1. Ca6Ni5O15 [P21]: r²SCAN+U calculated band gap 1.08 eV
2. NiRu3Sb8 [P2/m]: DFT-HSE06 calculated band gap 0.00 eV